[r²SCAN] amorphous Y0.8Mg0.2O1.4 on 4H-SiC (remark: a learned potential made the glass): density ρ of the insulating film = 4.769 g cm⁻³, ε_inf (insulator) = 3.716